Simulation summary

Ta$_4$Nb$_3$W (P4/mmm, #123) | PBEsol+DMFT | electronic heat capacity coefficient γ 25.104 mJ/(mol K²)
Ta$_4$Fe$_3$ (P6/mmm, #191) | r2SCAN | energy above hull 17 meV/atom | cohesive energy 6.61 eV/atom | states at Fermi level 0.72 per eV per atom | unenhanced Sommerfeld coefficient 11.97 mJ/(mol K²) | density 14.12 g/cm³ | formation energy with spin-orbit coupling -0.073 eV/atom
NbIr3 (Pm-3m), +0.75% biaxial strain in the (001) plane | PBEsol+DMFT | electronic heat capacity coefficient γ 3.556 mJ/(mol K²)
V$_2$W$_6$Al (C2/m, #12) | r2SCAN | energy above hull 89 meV/atom | cohesive energy 6.78 eV/atom | states at Fermi level 0.67 per eV per atom | unenhanced Sommerfeld coefficient 14.31 mJ/(mol K²) | density 14.93 g/cm³ | formation energy with spin-orbit coupling -0.028 eV/atom
glassy ZrTaSiNbO$_x$ (Zr:Ta:Si:Nb = 57:27:10:6) | r2SCAN+rVV10 (remark: a learned potential made the glass) | vibrational entropy at 300 K 2.26 k_B per atom | zero-point energy 73.3 meV/atom
Y$_4$NiIr$_3$ (Pmmm, #47) | r2SCAN | energy above hull 40 meV/atom | cohesive energy 6.05 eV/atom | states at Fermi level 0.42 per eV per atom | unenhanced Sommerfeld coefficient 7.84 mJ/(mol K²) | density 10.41 g/cm³ | formation energy with spin-orbit coupling -0.722 eV/atom
Y5Cu4Au (P4/mmm) | r2SCAN | energy above hull 27 meV/atom | cohesive energy 4.32 eV/atom | states at Fermi level 0.53 per eV per atom | unenhanced Sommerfeld coefficient 12.4 mJ/(mol K²) | density 6.99 g/cm³ | formation energy with spin-orbit coupling -0.365 eV/atom
AuPd (Pmmn) | r2SCAN | lowest optical phonon at the zone centre (negative if imaginary) 69.49 cm⁻¹ | mean linear thermal expansion coefficient at 300 K 13.11 10⁻⁶/K | mean Grüneisen parameter at 300 K 2.639 | heat capacity at constant pressure at 300 K 50.92 J/(mol K) | entropy at 298.15 K 83.90 J/(mol K)
BaBeF$_4$ (Pnma, #62) | r2SCAN | vibrational entropy (50 K) 18.0 J/(mol K) | vibrational entropy (100 K) 51.6 J/(mol K) | vibrational entropy (200 K) 109.2 J/(mol K) | vibrational entropy (298 K) 152.4 J/(mol K) | vibrational entropy (600 K) 243.0 J/(mol K) | vibrational entropy (1000 K) 315.6 J/(mol K)
Ti4Ni4Ge7 (I4/mmm) | PBEsol+DMFT at 600 K with a fixed double counting | magnetic ions' share of the states at the poorer edge of the gap by DMFT, taken as 0 if there is no gap or a wide band sets it 0.00 % | electronic heat capacity coefficient by DMFT 26.7 mJ/(mol K²)
Y$_5$ZrBi$_6$ (C2/m, #12) | r2SCAN+rVV10 | energy above hull 35 meV/atom | cohesive energy 4.58 eV/atom | states at Fermi level 0.26 per eV per atom | unenhanced Sommerfeld coefficient 7.3 mJ/(mol K²) | density 8.21 g/cm³ | formation energy with spin-orbit coupling -0.980 eV/atom
Ca$_4$MgAg$_5$ (P4/mmm, #123) | r2SCAN | energy above hull 37 meV/atom | cohesive energy 2.69 eV/atom | states at Fermi level 0.62 per eV per atom | unenhanced Sommerfeld coefficient 14.7 mJ/(mol K²) | density 5.09 g/cm³
NpIn3 (Pm-3m) | r2SCAN | energy above hull 0.0 meV/atom | states at Fermi level 0.54 per eV per atom | unenhanced Sommerfeld coefficient 5.04 mJ/(mol K²) | density 9.68 g/cm³ | formation energy with spin-orbit coupling -0.357 eV/atom
Y$_4$Pt$_2$Ga$_5$ (P2/m, #10) | r2SCAN | energy above hull 170 meV/atom | cohesive energy 4.66 eV/atom | states at Fermi level 0.52 per eV per atom | unenhanced Sommerfeld coefficient 13.5 mJ/(mol K²) | density 7.75 g/cm³ | formation energy with spin-orbit coupling -0.828 eV/atom
Mg$_2$Ag$_4$Sn (Immm, #71) | r2SCAN | energy above hull 73 meV/atom | cohesive energy 2.66 eV/atom | states at Fermi level 0.31 per eV per atom | unenhanced Sommerfeld coefficient 5.04 mJ/(mol K²) | density 7.19 g/cm³ | formation energy with spin-orbit coupling -0.068 eV/atom
K$_2$CrNpTe$_4$ (P2/m, #10) | r2SCAN+rVV10 | cohesive energy 3.62 eV/atom | states at Fermi level 0.20 per eV per atom | unenhanced Sommerfeld coefficient 3.84 mJ/(mol K²) | density 5.49 g/cm³ | formation energy with spin-orbit coupling -1.028 eV/atom
LaNi4B (P6/mmm) | r2SCAN | vibrational entropy (50 K) 14.4 J/(mol K) | vibrational entropy (100 K) 54.0 J/(mol K) | vibrational entropy (200 K) 123.6 J/(mol K) | vibrational entropy (298 K) 174.0 J/(mol K) | vibrational entropy (600 K) 271.8 J/(mol K) | vibrational entropy (1000 K) 346.8 J/(mol K)
YRhSi (P4/nmm) | PBEsol+DMFT | electronic heat capacity coefficient γ 5.118 mJ/(mol K²)
Sc$_2$IrAgC (P4/mmm, #123) | r2SCAN | energy above hull 90 meV/atom | cohesive energy 5.73 eV/atom | states at Fermi level 0.20 per eV per atom | unenhanced Sommerfeld coefficient 2.35 mJ/(mol K²) | density 8.16 g/cm³ | formation energy with spin-orbit coupling -0.600 eV/atom
Zn4MnO5 (P3m1) | r2SCAN+U | isochoric heat capacity (50 K) 41 J/(mol K) | isochoric heat capacity (100 K) 92 J/(mol K) | isochoric heat capacity (200 K) 163 J/(mol K) | isochoric heat capacity (298 K) 200 J/(mol K) | isochoric heat capacity (600 K) 235 J/(mol K) | isochoric heat capacity (1000 K) 244 J/(mol K)
Ca$_2$RuGa (R3m, #160) | r2SCAN+rVV10 | energy above hull 93 meV/atom | cohesive energy 3.75 eV/atom | states at Fermi level 0.67 per eV per atom | unenhanced Sommerfeld coefficient 6.32 mJ/(mol K²) | density 3.76 g/cm³
HfTiW$_{14}$ (Cmmm, #65) | r2SCAN | energy above hull 61 meV/atom | cohesive energy 7.67 eV/atom | states at Fermi level 0.38 per eV per atom | unenhanced Sommerfeld coefficient 14.1 mJ/(mol K²) | density 18.04 g/cm³ | formation energy with spin-orbit coupling -0.003 eV/atom
Ti$_3$Cu$_4$ (I4/mmm, #139), uniaxial [001] strain of -0.5% | PBEsol+DMFT | electronic heat capacity coefficient γ 15.764 mJ/(mol K²)
LaYCo$_2$Bi$_4$ (P4/nmm, #129), 2/2 superlattice | PBEsol+DMFT | electronic heat capacity coefficient γ 53.816 mJ/(mol K²)
Na$_2$CrHf$_2$Te$_6$ (C2/m, #12) | r2SCAN+rVV10 | energy above hull 38 meV/atom | cohesive energy 4.03 eV/atom | states at Fermi level 0.13 per eV per atom | unenhanced Sommerfeld coefficient 3.3 mJ/(mol K²) | density 6.25 g/cm³ | formation energy with spin-orbit coupling -0.891 eV/atom
KLi$_3$B$_4$O$_8$ (R$\bar{3}$, #148) | r2SCAN | vibrational entropy (50 K) 10 J/(mol K) | vibrational entropy (100 K) 43 J/(mol K) | vibrational entropy (200 K) 125 J/(mol K) | vibrational entropy (298 K) 203 J/(mol K) | vibrational entropy (600 K) 402 J/(mol K) | vibrational entropy (1000 K) 582 J/(mol K)
K$_2$LiTlSb$_2$ (Ibam, #72) | r2SCAN+rVV10 | energy above hull 0.0 meV/atom | cohesive energy 2.42 eV/atom | states at Fermi level 0.08 per eV per atom | unenhanced Sommerfeld coefficient 1.08 mJ/(mol K²) | density 4.61 g/cm³ | formation energy with spin-orbit coupling -0.526 eV/atom
CrRh3 (Pm-3m) | PBEsol+DMFT | electronic heat capacity coefficient γ 35.972 mJ/(mol K²)
Zr$_3$NiIr$_2$Zn$_2$Al (Amm2, #38) | r2SCAN | energy above hull 30 meV/atom | cohesive energy 5.46 eV/atom | states at Fermi level 0.75 per eV per atom | unenhanced Sommerfeld coefficient 16.02 mJ/(mol K²) | density 9.72 g/cm³ | formation energy with spin-orbit coupling -0.736 eV/atom
Ru$_2$Pt (I4/mmm, #139) | PBEsol+DMFT | electronic heat capacity coefficient γ 7.332 mJ/(mol K²)
MgFeRh$_2$C (P4/mmm, #123) | r2SCAN | energy above hull 147 meV/atom | cohesive energy 5.16 eV/atom | states at Fermi level 0.83 per eV per atom | unenhanced Sommerfeld coefficient 9.80 mJ/(mol K²) | density 7.78 g/cm³
non-crystalline Co–B (71 at.% Co and 29 at.% B) | r2SCAN (remark: a learned potential made the glass) | vibrational entropy at 300 K 2.75 k_B per atom | zero-point energy 54.5 meV/atom